Calculated properties

formula; symmetry; functional; electronic heat capacity coefficient γ_el [mJ/(mol K²)]
ScZr2N3; P-3m1; PBEsol with the coupling to phonons; 5.79